{"formula": "tetragonal RbNiPS4", "sg": "#140", "xc": "r2SCAN+rVV10", "heat of formation [eV atom⁻¹]": -0.72}